Calculated properties

crystal; symmetry; system; theory; cleavage energy [meV/Å²]; tensile surface stress averaged over directions [N/m]
molybdenum(IV) telluride (MoTe2); P-6m2, hexagonal; (0001) surface plane, Te-terminated, with Mo, Te, Te, Mo, Te and Te beneath; r2SCAN+rVV10; 15.1; 0.0